Simulation summary

Task: estimate the PET-OMAD-S (machine-learned potential) result for Ga₄AsP₃ in Cm, monoclinic.
Answer: conventional cell volume 331.6 Å³ and number of formula units Z 2